{"formula": "CsTl(SO4)2", "sg": "P-3", "xc": "r²SCAN", "entropy of lattice vibrations at 50 K [J/(mol K)]": 52, "entropy of lattice vibrations at 100 K [J/(mol K)]": 118, "entropy of lattice vibrations at 200 K [J/(mol K)]": 215, "entropy of lattice vibrations at 298 K [J/(mol K)]": 289, "entropy of lattice vibrations at 600 K [J/(mol K)]": 452, "entropy of lattice vibrations at 1000 K [J/(mol K)]": 593}
{"formula": "tetragonal In3TiZr12", "sg": "P4/mmm, No. 123", "xc": "r²SCAN", "hull distance [meV atom⁻¹]": 24, "cohesive energy (E_coh) [eV atom⁻¹]": 5.21, "density of states at the Fermi energy [per eV per atom]": 0.92, "band-structure Sommerfeld coefficient γ_band [mJ/(mol K²)]": 34.7, "crystallographic density Dx [g cm⁻³]": 6.94}
{"formula": "Ag3IrCl2F6", "sg": "C2/m", "xc": "r²SCAN", "hull distance [meV atom⁻¹]": 0.0, "cohesive energy (E_coh) [eV atom⁻¹]": 3.27, "density of states at the Fermi energy [per eV per atom]": 0.07, "band-structure Sommerfeld coefficient γ_band [mJ/(mol K²)]": 2.0, "crystallographic density Dx [g cm⁻³]": 5.77, "ΔHf (incl. SOC) [eV atom⁻¹]": -1.314}
{"formula": "orthorhombic NiNbSe5", "sg": "Cmcm, No. 63", "xc": "r²SCAN+rVV10", "hull distance [meV atom⁻¹]": 12, "cohesive energy (E_coh) [eV atom⁻¹]": 4.19, "density of states at the Fermi energy [per eV per atom]": 0.22, "band-structure Sommerfeld coefficient γ_band [mJ/(mol K²)]": 3.71, "crystallographic density Dx [g cm⁻³]": 6.08}
{"formula": "rhombohedral LaCa2Ba", "sg": "R3m, No. 160", "xc": "r²SCAN", "hull distance [meV atom⁻¹]": 58, "cohesive energy (E_coh) [eV atom⁻¹]": 2.48, "density of states at the Fermi energy [per eV per atom]": 0.45, "band-structure Sommerfeld coefficient γ_band [mJ/(mol K²)]": 4.28, "crystallographic density Dx [g cm⁻³]": 3.19}
{"formula": "Cu3Fe4AmO12", "sg": "Im-3", "xc": "r²SCAN+U", "hull distance [meV atom⁻¹]": 43, "density of states at the Fermi energy [per eV per atom]": 0.61, "band-structure Sommerfeld coefficient γ_band [mJ/(mol K²)]": 28.8, "crystallographic density Dx [g cm⁻³]": 6.98, "ΔHf (incl. SOC) [eV atom⁻¹]": -1.566}
{"formula": "cubic CdPtGd4", "sg": "F-43m, No. 216", "xc": "r²SCAN", "hull distance [meV atom⁻¹]": 3, "cohesive energy (E_coh) [eV atom⁻¹]": 4.41, "density of states at the Fermi energy [per eV per atom]": 0.79, "band-structure Sommerfeld coefficient γ_band [mJ/(mol K²)]": 11.16, "crystallographic density Dx [g cm⁻³]": 9.42, "ΔHf (incl. SOC) [eV atom⁻¹]": -0.598}
{"formula": "monoclinic ordered Sn0.25Ge0.5Si0.25O2", "sg": "C2/m, No. 12", "xc": "GGA-PBEsol", "softest optical mode frequency at q = 0 (negative if unstable) [cm⁻¹]": 155.3, "one-third of the trace of the high-frequency dielectric tensor": 4.229, "mean linear thermal expansivity at 300 K [10⁻⁶/K]": 5.390, "Grüneisen parameter at 300 K": 1.215, "molar heat capacity at constant pressure and 300 K [J/(mol K)]": 51.57, "entropy at 298.15 K [J/(mol K)]": 41.61}
{"formula": "tetragonal Nb5LaBa2O15", "sg": "P4/mbm, No. 127", "xc": "r²SCAN", "hull distance [meV atom⁻¹]": 5, "cohesive energy (E_coh) [eV atom⁻¹]": 6.76, "density of states at the Fermi energy [per eV per atom]": 0.15, "band-structure Sommerfeld coefficient γ_band [mJ/(mol K²)]": 8.3, "crystallographic density Dx [g cm⁻³]": 5.88}
{"formula": "Sc3Pt4Sn4", "sg": "Immm", "xc": "r²SCAN", "hull distance [meV atom⁻¹]": 223, "cohesive energy (E_coh) [eV atom⁻¹]": 5.14, "density of states at the Fermi energy [per eV per atom]": 0.41, "band-structure Sommerfeld coefficient γ_band [mJ/(mol K²)]": 10.7, "crystallographic density Dx [g cm⁻³]": 10.42, "ΔHf (incl. SOC) [eV atom⁻¹]": -0.771}
{"formula": "Ta6PdPt", "sg": "Pm-3", "case": "-0.8% uniaxial strain along [111]", "xc": "PBEsol+DMFT", "electronic heat capacity coefficient [mJ/(mol K²)]": 16.520}
{"formula": "cubic SnAgPd2", "sg": "Fm-3m, No. 225", "xc": "PBEsol+DMFT", "electronic heat capacity coefficient [mJ/(mol K²)]": 3.284}
{"formula": "Ba3TmRu2O9", "sg": "P63/mmc", "xc": "r²SCAN", "entropy of lattice vibrations at 50 K [J/(mol K)]": 34, "entropy of lattice vibrations at 100 K [J/(mol K)]": 114, "entropy of lattice vibrations at 200 K [J/(mol K)]": 258, "entropy of lattice vibrations at 298 K [J/(mol K)]": 370, "entropy of lattice vibrations at 600 K [J/(mol K)]": 604, "entropy of lattice vibrations at 1000 K [J/(mol K)]": 789}
{"formula": "tetragonal NiCo2MnN", "sg": "P4/mmm, No. 123", "xc": "r²SCAN", "hull distance [meV atom⁻¹]": 135, "cohesive energy (E_coh) [eV atom⁻¹]": 4.54, "density of states at the Fermi energy [per eV per atom]": 0.57, "band-structure Sommerfeld coefficient γ_band [mJ/(mol K²)]": 6.65, "crystallographic density Dx [g cm⁻³]": 7.68}
{"formula": "tetragonal VNiMg14O16", "sg": "P4/mmm, No. 123", "xc": "r²SCAN+U", "CV at 50 K [J/(mol K)]": 16, "CV at 100 K [J/(mol K)]": 138, "CV at 200 K [J/(mol K)]": 435, "CV at 298 K [J/(mol K)]": 592, "CV at 600 K [J/(mol K)]": 739, "CV at 1000 K [J/(mol K)]": 774}
{"formula": "Pd5Al3 with 6/20 substitution of Pd atoms by Pt and 5/12 substitution of Al atoms by Sb", "xc": "r²SCAN", "remark": "it fails the test of stability", "reaction volume change ΔV/V0 (elements → compound) [%]": -11.13, "ΔHf [eV/atom]": -0.6431, "reaction energy for formation from competing phases [eV/atom]": 0.0970}
{"formula": "B2 BaSe", "xc": "r²SCAN+rVV10, harmonic", "r2SCAN ratio of the top to the bottom of the first phonon gap (1 if gapless)": 1, "vibrational zero-point energy at the r²SCAN level [meV atom⁻¹]": 16.9, "r²SCAN-calculated S_vib at 298 K [J/(mol K)]": 95.6, "measured": "BaSe (B1, Fm-3m): standard entropy 90.8 J/(mol K) (298.15 K)"}
{"formula": "orthorhombic ZrCuCsTeS2", "sg": "Cmcm, No. 63", "xc": "r²SCAN+rVV10", "hull distance [meV atom⁻¹]": 44, "cohesive energy (E_coh) [eV atom⁻¹]": 4.55, "density of states at the Fermi energy [per eV per atom]": 0.04, "band-structure Sommerfeld coefficient γ_band [mJ/(mol K²)]": 0.60, "crystallographic density Dx [g cm⁻³]": 4.79, "ΔHf (incl. SOC) [eV atom⁻¹]": -1.294}
{"formula": "tetragonal Zn2Rh4MnGe", "sg": "P4/mmm, No. 123", "xc": "r²SCAN", "hull distance [meV atom⁻¹]": 10, "cohesive energy (E_coh) [eV atom⁻¹]": 4.52, "density of states at the Fermi energy [per eV per atom]": 0.43, "band-structure Sommerfeld coefficient γ_band [mJ/(mol K²)]": 8.08, "crystallographic density Dx [g cm⁻³]": 10.3}
{"formula": "tetragonal ordered CaHg0.5Zn0.5S2", "sg": "I-42m, No. 121", "xc": "harmonic phonons in HSE06 (as a correction to r²SCAN's)", "HSE06 vibrational entropy S_vib at 298 K [J/(mol K)]": 138.4, "heat capacity at 298 K in the harmonic approximation (HSE06) [J/(mol K)]": 92.0, "upper-to-lower edge frequency ratio of the lowest phonon band gap (HSE06, 1 if no gap)": 1.04, "HSE06 hybrid-functional frequency of the top Gamma-point mode excluding the LO shift [cm⁻¹]": 294, "largest imaginary phonon frequency (HSE06, given as negative, 0 if none) [cm⁻¹]": 0, "wavenumber of the lowest-lying q = 0 optical phonon at the HSE06 level (negative for an unstable mode) [cm⁻¹]": 45}
{"formula": "monoclinic Ir2RhB2", "sg": "P2_1/m, No. 11", "xc": "r²SCAN", "hull distance [meV atom⁻¹]": 91, "cohesive energy (E_coh) [eV atom⁻¹]": 6.62, "density of states at the Fermi energy [per eV per atom]": 0.52, "band-structure Sommerfeld coefficient γ_band [mJ/(mol K²)]": 6.10, "crystallographic density Dx [g cm⁻³]": 14.81, "ΔHf (incl. SOC) [eV atom⁻¹]": -0.185}
{"formula": "cubic PtPdCr6N2", "sg": "Fm-3m, No. 225", "case": "+6.75% shear strain between [001] and [110]", "xc": "PBEsol+DMFT", "electronic heat capacity coefficient [mJ/(mol K²)]": 76.50}
{"formula": "tetragonal CoHoC", "sg": "P4_2/mmc, No. 131", "case": "at 5 GPa", "xc": "PBEsol+DMFT", "electronic heat capacity coefficient [mJ/(mol K²)]": 14.247}
{"formula": "alpha-quartz SiO2", "sg": "P3221", "case": "at 1.5 GPa", "xc": "GGA-PBEsol", "softest optical mode frequency at q = 0 (negative if unstable) [cm⁻¹]": 129.3, "mean linear thermal expansivity at 300 K [10⁻⁶/K]": 9.961, "CTE perpendicular to c at 300 K [10⁻⁶/K]": 11.45, "αc at 300 K [10⁻⁶/K]": 6.979, "Grüneisen parameter at 300 K": 0.582, "molar heat capacity at constant pressure and 300 K [J/(mol K)]": 45.09, "measured": "SiO2 (low quartz, P3121) at ambient pressure: linear thermal expansion coefficient 14 10⁻⁶/K (along c, 273 to 833 K); SiO2 (quartz, P3121) at ambient pressure: linear thermal expansion coefficient 14 10⁻⁶/K (quartz sand), linear thermal expansion coefficient 13.7 10⁻⁶/K (in the basal plane); SiO2 (α-quartz, P3121) at ambient pressure: Grüneisen parameter 0.667 (293 K, from measured expansion, bulk modulus and heat capacity), heat capacity 44 J/(mol K) (298 K)"}
{"formula": "Co2Pt2NiAl5", "sg": "Amm2", "xc": "PBEsol+DMFT", "electronic heat capacity coefficient [mJ/(mol K²)]": 27.99}
{"formula": "tetragonal Ga3IrNi2", "sg": "P4/mmm, No. 123", "xc": "r²SCAN", "hull distance [meV atom⁻¹]": 56, "cohesive energy (E_coh) [eV atom⁻¹]": 4.54, "density of states at the Fermi energy [per eV per atom]": 0.35, "band-structure Sommerfeld coefficient γ_band [mJ/(mol K²)]": 4.92, "crystallographic density Dx [g cm⁻³]": 11.41, "ΔHf (incl. SOC) [eV atom⁻¹]": -0.371}
{"formula": "rhombohedral ordered Hf0.4Zr0.4Ti0.2S2", "sg": "R3m, No. 160", "xc": "PBEsol+DMFT", "electronic heat capacity coefficient [mJ/(mol K²)]": 1.449}
{"formula": "tetragonal Pd3CuSr2P4", "sg": "P-4m2, No. 115", "case": "on the lattice of Sr2CuNi3P4", "xc": "PBEsol+DMFT", "electronic heat capacity coefficient [mJ/(mol K²)]": 8.17}
{"formula": "hexagonal CuY2Ge3", "sg": "P6/mmm, No. 191", "xc": "a learned potential, harmonic, at constant volume, without any electrons' part, on a structure that the potential relaxed and DFT didn't", "harmonic heat capacity at 298 K by a learned potential [J/(mol K)]": 141.6}
{"formula": "VNiP2", "sg": "Pnma", "xc": "r²SCAN", "hull distance [meV atom⁻¹]": 5, "cohesive energy (E_coh) [eV atom⁻¹]": 4.73, "density of states at the Fermi energy [per eV per atom]": 0.32, "band-structure Sommerfeld coefficient γ_band [mJ/(mol K²)]": 3.04, "crystallographic density Dx [g cm⁻³]": 5.83}
{"formula": "tetragonal SmPS4", "sg": "I4_1/acd, No. 142", "xc": "r²SCAN", "CV at 50 K [J/(mol K)]": 35.4, "CV at 100 K [J/(mol K)]": 74.4, "CV at 200 K [J/(mol K)]": 112.2, "CV at 298 K [J/(mol K)]": 128.4, "CV at 600 K [J/(mol K)]": 143.4, "CV at 1000 K [J/(mol K)]": 147.6}
{"formula": "amorphous In67Zn33 oxide", "xc": "r²SCAN+rVV10", "remark": "a learned potential made the glass", "vibrational entropy at 300 K [k_B per atom]": 2.78, "ZPE [meV atom⁻¹]": 58.6}